With PET-MAD-S 1.6 (machine-learned potential), we obtain for TaWGe2Si2 (space group C2/m) a V/N of 14.7 Å3/atom. With r2SCAN+rVV10 shifted to the HSE06 gap, we obtain for CsPbInCl6 (space group P312) a direct absorption onset at α = 1 μm⁻¹ of 4.77 eV, a calculated excess of the optical onset over the energy gap of 0.24 eV, a direct absorption onset at α = 10 μm⁻¹ of 5.63 eV, an absorption coefficient at 589 nm from direct transitions of 0.00 per μm and a limiting efficiency of a 0.5-micrometre-thick solar cell based on the direct absorption spectrum of 0.0 %. Calculations on Rb2MoAs2O9 (space group P-1) with r2SCAN shifted to the HSE06 gap yield a direct absorption onset at α = 1 μm⁻¹ of 4.35 eV, a calculated excess of the optical onset over the energy gap of 0.03 eV, a direct absorption onset at α = 10 μm⁻¹ of 4.70 eV, an absorption coefficient at 589 nm from direct transitions of 0.00 per μm and a limiting efficiency of a 0.5-micrometre-thick solar cell based on the direct absorption spectrum of 0.0 %. With DFT (r2SCAN), we obtain for KEuFeH6 (space group F-43m) an average Bader volume of K of 17.4 Å^3, an average Bader volume of Eu of 20.6 Å^3, an average Bader volume of Fe of 10.8 Å^3 and an average Bader volume of H of 9.2 Å^3. With DFT (PBEsol), we obtain for CaGaN (space group P4/nmm) a bulk elastic modulus of 85 GPa. Calculations on MnFe5B3 (space group Cmcm) with DFT (r2SCAN) yield a V/N of 9.4 Å3/atom. With DFT (r2SCAN), we obtain for Sr2AuO3 (space group Immm) (remark: has imaginary modes; may be too low, without LO-TO splitting) a highest phonon frequency ω_max of 589 cm⁻¹. With DFT (r2SCAN), we obtain for ScAlTeO6 (space group P-31c) a high-frequency dielectric constant ε_∞ of 3.81, a lattice contribution to the static dielectric constant of 9.56, a refr. index of 1.95, a birefringence δ of 0.046, a reflectance in the transparent region below the gap of 0.104 and an α_e of 11.2 Å³ per formula unit. Calculations on Cu2Ge2AsP3 (space group C2) with DFT (r2SCAN) yield an interband ε_2 at 3 eV of 8.4 and an interband ε_2 at 5 eV of 12. Calculations on B-site Be in Sr2BN2F (space group Pnma) with r2SCAN with HSE06 band edges yield a FWHM at 300 K of the luminescence from electron capture by a centre of charge 0 of 0.52 eV. With DFT (r2SCAN), we obtain for V3Mn2Fe (space group P4/mmm) a log-log slope of magnetic moment versus volume of 1.64 and an inverse volume compressibility of 97.9 GPa. With DFT (r2SCAN), we obtain for MgRh2Sn (space group Fm-3m) a calculated E_g^SOC of 0.00 eV. With r2SCAN+rVV10, we obtain for HgMo2Te2Se2 (space group P-3m1) a calculated bandgap energy of 0.63 eV. Calculations on Li2CuSn (space group F-43m) with DFT (r2SCAN) yield a modulus of elasticity in shear of 38 GPa and a tensile modulus of 93 GPa. With r2SCAN shifted to the HSE06 gap, we obtain for Li6Be3(BO3)4 (space group P-1) a direct absorption onset at α = 1 μm⁻¹ of 8.14 eV, a calculated excess of the optical onset over the energy gap of 0.67 eV, a direct absorption onset at α = 10 μm⁻¹ of 8.93 eV, an absorption coefficient at 589 nm from direct transitions of 0.00 per μm and a limiting efficiency of a 0.5-micrometre-thick solar cell based on the direct absorption spectrum of 0.0 %. Calculations on interstitial O in Zn3BeO4 (space group Pmn21) (in the growth that favours it most) with r2SCAN with HSE06 band edges (remark: further charges may be stable) yield an E_form (E_F at midgap) of 2.99 eV. Calculations on MoS3 (space group Imma) with GFN1-xTB (tight binding) yield a min. optical phonon freq. at Γ (imag. as negative) of 75.58 cm⁻¹. With r2SCAN+rVV10, we obtain for Er4Sb3 (space group I-43d) an unscreened plasma frequency of 2.38 eV, a root-mean-square Fermi velocity of 2.53 ×10⁵ m/s and a ρ_0 × λ of 23.5 ×10⁻¹⁶ Ω m². Calculations on holes in Li2BaMg2Ge2 (space group R-3m) with HSE06+SOC yield a Seebeck coefficient (1e+18 cm⁻³ doping, 600 K) of -48 uV/K, a Seebeck coefficient (1e+19 cm⁻³ doping, 600 K) of -39 uV/K, a Seebeck coefficient (1e+20 cm⁻³ doping, 600 K) of 54 uV/K and a Seebeck coefficient (1e+21 cm⁻³ doping, 600 K) of 47 uV/K. Calculations on a Mg-on-Ca antisite in Ca2MgAs2 (space group Cmc2_1) (site 4a at 0 0.03 0, in the growth that favours it most) with r2SCAN+rVV10 with HSE06 band edges yield an E_form at the VBM (q = 0) of 0.73 eV. With r2SCAN+rVV10, we obtain for CsScPuBr6 (space group C2) a spontaneous magnetization of 0.19 T. Calculations on cubic double perovskite barium zinc tungstate (on the r2SCAN structure) with LC-ωPBE yield a calculated direct gap E_g^dir of 10.03 eV. With optPBE-vdW, we obtain for CsVI6 (space group F-43m) a calculated bandgap energy of 0.00 eV. With DFT (r2SCAN), we obtain for Li4Pd3 (space group I4/mmm) a modulus of elasticity in shear of 25 GPa and a tensile modulus of 66 GPa. Calculations on Ca5LaCu16Al7 (space group I4mm) with DFT (r2SCAN) yield a modulus of elasticity in shear of 43 GPa and a tensile modulus of 109 GPa. With DFT (r2SCAN), we obtain for CuAu-type In0.5Ga0.5P a largest linear electro-optic coefficient of 2.13 pm/V, a maximum n³r of 64.0 pm/V and a highest n³r normalized by the relative permittivity in the field direction of 5.21 pm/V. With r2SCAN shifted to the HSE06 gap, we obtain for NaPuO3 (space group Pnma) a refractive index n_a at 589 nm of 2.72, a refractive index n along [010] at λ = 589 nm of 2.72 and an index of refraction along c at a wavelength of 589 nm of 2.62. Calculations on In8Ir(PF6)7F6 (space group P1) (no spin) with DFT (r2SCAN) yield a V/N of 15.5 Å3/atom. With hybrid DFT (HSE06), we obtain for N-site O in SrBe2N2 (space group I4/mcm) a (+/0) CTL above the VBM of 3.02 eV and a (+/0) CTL below the CBM of 0.04 eV. Calculations on CuAsO2 (space group P-1) with r2SCAN+rVV10 shifted to the HSE06 gap yield a refractive index in the long-wavelength limit of 2.26, a high-frequency dielectric constant ε_∞ of 5.11, a refractive index at 589 nm of 2.38, an optical birefringence (λ → ∞) of 0.329, a Δn at 589 nm of 0.420 and a direct absorption onset at α = 1 μm⁻¹ of 3.20 eV. Calculations on Li3NpTi2Se6 (space group C2/m) with DFT (r2SCAN) yield an electric field gradient V_zz at Ti of 4.84 ×10²¹ V/m², a Ti-site field-gradient asymmetry parameter of 0.53, a magnitude of the Ti quadrupole coupling constant of 28.9 MHz and a position of the highest-frequency peak in the titanium NQR spectrum of 6.01 MHz. Calculations on electrons in Ge2OF5 (space group C2/m) with HSE06+SOC yield a Seebeck coefficient (1e+18 cm⁻³ doping, 300 K) of -419 uV/K, a Seebeck coefficient (1e+19 cm⁻³ doping, 300 K) of -227 uV/K and a Seebeck coefficient (1e+20 cm⁻³ doping, 300 K) of -77 uV/K.